scandium iridium oxide Sc6IrO12 [No. 148] | Boltzmann equation in r2SCAN (remark: without scattering by spins) | r2SCAN Boltzmann-transport lattice thermal conductivity anisotropy (highest/lowest direction) at 300 K: 1.30 | 300 K lattice thermal conductivity (LTC) in the lowest-κ direction from r2SCAN Boltzmann transport calculations: 5.92 W m⁻¹ K⁻¹ | Tr(κ_L)/3 at 300 K from DFT (r2SCAN) and the Boltzmann transport equation: 6.52 W m⁻¹ K⁻¹
InSiSb [No. 44] | Boltzmann equation in r2SCAN+rVV10 (remark: without scattering by electrons) | r2SCAN Boltzmann-transport lattice thermal conductivity anisotropy (highest/lowest direction) at 300 K: 1.75 | 300 K lattice thermal conductivity (LTC) in the lowest-κ direction from r2SCAN Boltzmann transport calculations: 8.28 W m⁻¹ K⁻¹ | mean phonon thermal conductivity κ_ph at 300 K calculated using r2SCAN with van der Waals corrections: 10.9 W m⁻¹ K⁻¹
magnesium zinc telluride MgZn2Te3 [No. 9] | Boltzmann equation in r2SCAN | r2SCAN Boltzmann-transport lattice thermal conductivity anisotropy (highest/lowest direction) at 300 K: 1.10 | 300 K lattice thermal conductivity (LTC) in the lowest-κ direction from r2SCAN Boltzmann transport calculations: 11.57 W m⁻¹ K⁻¹ | r2SCAN average phonon linewidth-to-frequency ratio at 300 K: 1.0 % | Tr(κ_L)/3 at 300 K from DFT (r2SCAN) and the Boltzmann transport equation: 12.03 W m⁻¹ K⁻¹
defect chalcopyrite manganese gallium selenide | Boltzmann equation in r2SCAN (remark: without scattering by spins) | r2SCAN Boltzmann-transport lattice thermal conductivity anisotropy (highest/lowest direction) at 300 K: 1.42 | 300 K lattice thermal conductivity (LTC) in the lowest-κ direction from r2SCAN Boltzmann transport calculations: 5.67 W m⁻¹ K⁻¹ | average κ_L (r2SCAN, 300 K): 6.46 W m⁻¹ K⁻¹